Computed values

| compound | space group | theory | remark | result |
|---|---|---|---|---|
| α-quartz GeO2 | - | DFT-PBEsol | - | unit cell volume 122.6 Å³; number of formula units Z 3 |
| body-centered cubic Ag | - | DFT-PBE | - | unit cell volume 36.05 Å³; number of atoms in the cell 2; volume per atom 18.02 Å³ |
| Zr3Se | Cmcm | hybrid DFT (HSE06) | - | unit cell volume (16 atoms) 329.4 Å³; volume per atom 20.59 Å³ |
| GdRuB4 | Cmmm | DFT (r2SCAN) | - | unit cell volume 247.0 Å³; number of formula units Z 4; volume per atom 10.29 Å³ |
| InGa2AlO6 | P-1, triclinic | DFT (r2SCAN) | - | unit cell volume (20 atoms) 221.4 Å³ |
| KRhSe2 | R-3m, rhombohedral | DFT (r2SCAN) | - | unit cell volume (hexagonal axes) 274.5 Å³; number of formula units Z 3; volume per atom 22.88 Å³ |
| Hg3HfCl6 | P-1 | HSE06+D3 | - | unit cell volume 262.2 Å³; number of atoms in the cell 10 |
| Ta3V2W | Cmmm, orthorhombic | hybrid DFT (HSE06) | - | unit cell volume 192.9 Å³; number of formula units Z 2 |
| LaNiP | P6_3/mmc, hexagonal | DFT (r2SCAN) | - | unit cell volume (6 atoms) 114.8 Å³ |
| L12 Ni3Fe | - | EAM (force field) | - | unit cell volume (4 atoms) 44.40 Å³ |
| Mg7Zn | P-6m2, hexagonal | DFT (r2SCAN) | - | unit cell volume 169.6 Å³; number of formula units Z 1 |
| Ti2W | P-3m1, trigonal | DFT (LDA) | - | unit cell volume 46.11 Å³; number of formula units Z 1; volume per atom 15.37 Å³ |
| DyPtBi | F-43m | MACE-MPA-0 (machine-learned potential) | - | unit cell volume 303.6 Å³; number of atoms in the cell 12 |
| Al2PSb | P4/mmm, tetragonal | r2SCAN+D3(BJ) | - | unit cell volume (4 atoms) 78.60 Å³ |
| Ag2SiS3 | P2_1/c, monoclinic | SevenNet-0 (machine-learned potential) | - | unit cell volume 541.1 Å³; number of formula units Z 4; volume per atom 22.55 Å³ |
| V2InN | P63/mmc | rev-vdW-DF2 | - | unit cell volume 104.4 Å³; number of formula units Z 2; volume per atom 13.06 Å³ |
| Zn2SeTe | R3m, rhombohedral | CHGNet 0.3.0 (machine-learned potential) | - | unit cell volume (hexagonal axes) 319.4 Å³; number of atoms in the cell 12 |
| CaNiSi2O6 clinopyroxene | - | PBE+U | - | unit cell volume 451.6 Å³; number of atoms in the cell 40 |
| Sc3Fe2RhGe3 | Amm2, orthorhombic | DFT (r2SCAN) | - | unit cell volume 292.5 Å³; number of atoms in the cell 18 |
| hexagonal NiSe | P6_3/mmc, hexagonal | DFT (r2SCAN) | - | unit cell volume (Z = 2) 64.56 Å³ |
| Rb2HfSb2O6 | C2/m, monoclinic | r2SCAN+rVV10 | - | unit cell volume 441.1 Å³; number of formula units Z 2; volume per atom 20.05 Å³ |
| Ti2MoN3 | P-3m1, trigonal | MACE-MPA-0 (machine-learned potential) | - | unit cell volume (6 atoms) 58.75 Å³ |
| AuMnO2 | C2/m, monoclinic | hybrid DFT (HSE06) | not the ground state | unit cell volume 101.7 Å³; number of formula units Z 2 |
| C15H15I2NO4S2 | P-1, triclinic | r2SCAN+rVV10 | - | unit cell volume (Z = 2) 863.5 Å³ |
| Mn3Co4Ga | I4/mmm, tetragonal | DFT (r2SCAN) | - | unit cell volume (Z = 2) 183.2 Å³ |
| C8H12Cl4N4O2V2 | P-1, triclinic | r2SCAN+rVV10 | - | unit cell volume 404.6 Å³; number of atoms in the cell 32 |
| CrHf2N4 | R3m, rhombohedral | DFT (r2SCAN) | - | unit cell volume (hexagonal axes, 21 atoms) 241.7 Å³; volume per atom 11.51 Å³ |
| tetragonal DyNbO4 | - | hybrid DFT (HSE06) | - | unit cell volume 295.2 Å³; number of formula units Z 4 |
| cubic MgZrF6 | - | DFT (r2SCAN) | - | unit cell volume (32 atoms) 508.2 Å³; volume per atom 15.88 Å³ |
| Ca3Fe2Zr2SiO12 | I4_1/acd, tetragonal | DFT (r2SCAN) | - | unit cell volume 2006 Å³; number of formula units Z 8 |
| HfV2N3 | P-3m1, trigonal | DFT-PBEsol | - | unit cell volume 56.61 Å³; number of atoms in the cell 6 |
| MgFe2O4 | Cmcm, orthorhombic | rigid-ion Morse (force field) | - | unit cell volume 260.9 Å³; number of atoms in the cell 28 |